We ran r2SCAN+rVV10 on AgK3Te4 in Immm and found that its energy above the convex hull is 96 meV atom⁻¹, its cohesive energy is 2.71 eV atom⁻¹, its D(EF) is 0.30 per eV per atom, its bare Sommerfeld coefficient is 5.60 mJ/(mol K²), its density ρ is 3.96 g cm⁻³ and its ΔHf (incl. SOC) is -0.718 eV atom⁻¹.
When SrCuSF in P4/nmm is calculated with PET-OMAD-S (machine-learned potential), the min. optical phonon freq. at Γ (imag. as negative) is 74.70 cm-1, the average linear CTE at 300 K is 23.63 ×10⁻⁶ K⁻¹, the heat-capacity-weighted average of the mode Grüneisen parameters at 300 K is 2.141, the molar heat capacity at constant pressure and 300 K is 97.00 J/(mol K) and the standard entropy at 298.15 K is 131.56 J/(mol K).
When In2Ga2P3Bi in Cmm2 is calculated with DFT (PBEsol), the min. optical phonon freq. at Γ (imag. as negative) is 43.74 cm-1, the average linear CTE at 300 K is 4.919 ×10⁻⁶ K⁻¹, the heat-capacity-weighted average of the mode Grüneisen parameters at 300 K is 0.598, the molar heat capacity at constant pressure and 300 K is 184.56 J/(mol K) and the standard entropy at 298.15 K is 278.48 J/(mol K).
We ran r2SCAN meta-GGA on FeMo3Nb4 in Pmmm and found that its energy above the convex hull is 46 meV atom⁻¹, its cohesive energy is 5.97 eV atom⁻¹, its D(EF) is 0.68 per eV per atom, its bare Sommerfeld coefficient is 12.80 mJ/(mol K²) and its density ρ is 9.14 g cm⁻³.
When Al3YO6 in C2/c is calculated with r2SCAN meta-GGA, the vibrational entropy at 50 K is 4 J/(mol K), the vibrational entropy at 100 K is 23 J/(mol K), the vibrational entropy at 200 K is 81 J/(mol K), the vibrational entropy at 298 K is 140 J/(mol K), the vibrational entropy at 600 K is 279 J/(mol K) and the vibrational entropy at 1000 K is 397 J/(mol K).
When WNb6Ta in P4/mmm is calculated with r2SCAN meta-GGA, the energy above the convex hull is 19 meV atom⁻¹, the cohesive energy is 6.82 eV atom⁻¹, the D(EF) is 1.20 per eV per atom, the bare Sommerfeld coefficient is 22.72 mJ/(mol K²), the density ρ is 10.81 g cm⁻³ and the ΔHf (incl. SOC) is -0.005 eV atom⁻¹.
We ran r2SCAN meta-GGA on Ag3CuY2 in P4mm and found that its energy above the convex hull is 44 meV atom⁻¹, its cohesive energy is 3.71 eV atom⁻¹, its D(EF) is 0.38 per eV per atom, its bare Sommerfeld coefficient is 5.34 mJ/(mol K²) and its density ρ is 7.69 g cm⁻³.
When AuCuRhMg3Y3 in P-6 is calculated with r2SCAN meta-GGA, the energy above the convex hull is 0.0 meV atom⁻¹, the cohesive energy is 3.90 eV atom⁻¹, the D(EF) is 0.83 per eV per atom, the bare Sommerfeld coefficient is 17.64 mJ/(mol K²), the density ρ is 6.03 g cm⁻³ and the ΔHf (incl. SOC) is -0.552 eV atom⁻¹.
We ran r2SCAN meta-GGA on Al3Ti3C5 in P6_3/mmc and found that its energy above the convex hull is 35 meV atom⁻¹, its cohesive energy is 6.31 eV atom⁻¹, its D(EF) is 0.11 per eV per atom, its bare Sommerfeld coefficient is 2.9 mJ/(mol K²) and its density ρ is 4.04 g cm⁻³.
When FeLuC2 in P4/nmm is calculated with PBEsol+DMFT, the Sommerfeld coefficient γ is 12.264 mJ/(mol K²).
We ran PBEsol+DMFT on Au2Mo3 in I4/mmm and found that its Sommerfeld coefficient γ is 9.375 mJ/(mol K²).
When lithium hexafluoroaurate (LiAuF6) in R-3 is calculated with r2SCAN meta-GGA, the constant-volume heat capacity at 50 K is 34.4 J/(mol K), the constant-volume heat capacity at 100 K is 78.4 J/(mol K), the constant-volume heat capacity at 200 K is 133.6 J/(mol K), the constant-volume heat capacity at 298 K is 160.8 J/(mol K), the constant-volume heat capacity at 600 K is 188.0 J/(mol K) and the constant-volume heat capacity at 1000 K is 195.2 J/(mol K).
We ran r2SCAN meta-GGA on Rh6MgGe3P in P-6m2 and found that its energy above the convex hull is 26 meV atom⁻¹, its cohesive energy is 5.13 eV atom⁻¹, its D(EF) is 0.38 per eV per atom, its bare Sommerfeld coefficient is 9.8 mJ/(mol K²) and its density ρ is 9.15 g cm⁻³.
We ran r2SCAN meta-GGA on Ag4Sc5Si6 in Immm and found that its energy above the convex hull is 58 meV atom⁻¹, its cohesive energy is 4.50 eV atom⁻¹, its D(EF) is 0.42 per eV per atom, its bare Sommerfeld coefficient is 14.8 mJ/(mol K²) and its density ρ is 5.19 g cm⁻³.
When MoTa4C4 in I4/m is calculated with PBEsol+DMFT, the Sommerfeld coefficient γ is 6.102 mJ/(mol K²).
We ran r2SCAN meta-GGA on Al3Ca2Si in R-3m and found that its energy above the convex hull is 33 meV atom⁻¹, its cohesive energy is 3.64 eV atom⁻¹, its D(EF) is 0.38 per eV per atom, its bare Sommerfeld coefficient is 5.46 mJ/(mol K²) and its density ρ is 2.60 g cm⁻³.
When KNa4Ca4(AsO4)4F in I-4 is calculated with r2SCAN, quasi-harmonic to first order, at constant pressure, with the electrons' part, if any, the Cp(300 K) from r2SCAN is 603 J/(mol K).
We ran r2SCAN meta-GGA on Ti4PdS8 in F-43m and found that its energy above the convex hull is 39 meV atom⁻¹, its cohesive energy is 4.95 eV atom⁻¹, its D(EF) is 0.16 per eV per atom, its bare Sommerfeld coefficient is 4.8 mJ/(mol K²) and its density ρ is 3.66 g cm⁻³.
When magnesium boron nitride (Mg3BN3) in P4/mmm is calculated with r2SCAN meta-GGA, the min. optical phonon freq. at Γ (imag. as negative) is 152.3 cm-1, the average linear CTE at 300 K is 11.18 ×10⁻⁶ K⁻¹, the basal-plane linear expansion coefficient α⊥ at 300 K is 13.82 ×10⁻⁶ K⁻¹, the αc at 300 K is 5.891 ×10⁻⁶ K⁻¹, the heat-capacity-weighted average of the mode Grüneisen parameters at 300 K is 1.562 and the molar heat capacity at constant pressure and 300 K is 123.55 J/(mol K).
We ran r2SCAN meta-GGA on MnZn2CuS4 in I-42m and found that its vibrational entropy at 50 K is 26.4 J/(mol K), its vibrational entropy at 100 K is 79.2 J/(mol K), its vibrational entropy at 200 K is 173.6 J/(mol K), its vibrational entropy at 298 K is 243.2 J/(mol K), its vibrational entropy at 600 K is 375.2 J/(mol K) and its vibrational entropy at 1000 K is 475.2 J/(mol K).
When MoCaSbO6 in C2/c is calculated with r2SCAN+U, the vibrational entropy at 50 K is 12.6 J/(mol K), the vibrational entropy at 100 K is 44.1 J/(mol K), the vibrational entropy at 200 K is 111.6 J/(mol K), the vibrational entropy at 298 K is 171.9 J/(mol K), the vibrational entropy at 600 K is 305.1 J/(mol K) and the vibrational entropy at 1000 K is 414.0 J/(mol K).
When Ti4Sr4O11 in Amm2 is calculated with r2SCAN+U, the energy above the convex hull is 45 meV atom⁻¹, the D(EF) is 0.19 per eV per atom, the bare Sommerfeld coefficient is 8.7 mJ/(mol K²) and the density ρ is 4.95 g cm⁻³.
We ran r2SCAN meta-GGA on CmCrPo2O in C2/m and found that its energy above the convex hull is 108 meV atom⁻¹, its cohesive energy is 4.36 eV atom⁻¹, its D(EF) is 0.29 per eV per atom, its bare Sommerfeld coefficient is 0.82 ×10⁻⁴ k_B/K per atom, its density ρ is 10.14 g cm⁻³ and its M_tot is 0.00 μB per formula unit.
We ran PBEsol+DMFT on MnBaN3 in Cmcm and found that its Sommerfeld coefficient γ is 4.590 mJ/(mol K²).
We ran PET-OMAD-S (machine-learned potential) on antiperovskite AlY3C and found that its min. optical phonon freq. at Γ (imag. as negative) is 101.6 cm-1, its average linear CTE at 300 K is 10.19 ×10⁻⁶ K⁻¹, its heat-capacity-weighted average of the mode Grüneisen parameters at 300 K is 1.436, its molar heat capacity at constant pressure and 300 K is 114.75 J/(mol K) and its standard entropy at 298.15 K is 159.50 J/(mol K).
We ran PBEsol+DMFT on IrRuSrSe6 in P312 and found that its Sommerfeld coefficient γ is 10.476 mJ/(mol K²).
We ran r2SCAN meta-GGA on SnZn2PtRh4 in P4/mmm and found that its energy above the convex hull is 103 meV atom⁻¹, its cohesive energy is 4.54 eV atom⁻¹, its D(EF) is 0.47 per eV per atom, its bare Sommerfeld coefficient is 8.80 mJ/(mol K²), its density ρ is 12.21 g cm⁻³ and its ΔHf (incl. SOC) is -0.334 eV atom⁻¹.
When ordered SrGa0.25Al0.75 in Pmm2 is calculated with r2SCAN meta-GGA, the energy above the convex hull is 40 meV atom⁻¹, the cohesive energy is 2.88 eV atom⁻¹, the D(EF) is 0.78 per eV per atom, the bare Sommerfeld coefficient is 3.68 mJ/(mol K²) and the density ρ is 3.14 g cm⁻³.
When NiCa2SrBa in P4/mmm is calculated with r2SCAN meta-GGA, the energy above the convex hull is 88 meV atom⁻¹, the cohesive energy is 2.50 eV atom⁻¹, the D(EF) is 0.72 per eV per atom, the bare Sommerfeld coefficient is 8.50 mJ/(mol K²) and the density ρ is 3.01 g cm⁻³.
When potassium yttrium polyphosphate (KYP4O12) in C2/c is calculated with r2SCAN meta-GGA, the vibrational entropy at 50 K is 27 J/(mol K), the vibrational entropy at 100 K is 86 J/(mol K), the vibrational entropy at 200 K is 205 J/(mol K), the vibrational entropy at 298 K is 308 J/(mol K), the vibrational entropy at 600 K is 544 J/(mol K) and the vibrational entropy at 1000 K is 751 J/(mol K).
When Al4AuBa2Si3 in P-4m2 is calculated with r2SCAN meta-GGA, the energy above the convex hull is 90 meV atom⁻¹, the cohesive energy is 3.96 eV atom⁻¹, the D(EF) is 0.27 per eV per atom, the bare Sommerfeld coefficient is 6.5 mJ/(mol K²), the density ρ is 5.01 g cm⁻³ and the ΔHf (incl. SOC) is -0.377 eV atom⁻¹.
We ran r2SCAN meta-GGA on Fe5Ni4Cu in P-1 and found that its energy above the convex hull is 68 meV atom⁻¹, its cohesive energy is 4.60 eV atom⁻¹, its D(EF) is 0.65 per eV per atom, its bare Sommerfeld coefficient is 15.3 mJ/(mol K²) and its density ρ is 8.45 g cm⁻³.